First-principles data

r2SCAN+rVV10 predicts that tetragonal BaMgBiSb in I4/mmm has a highest nuclear quadrupole resonance frequency of antimony of 230 MHz.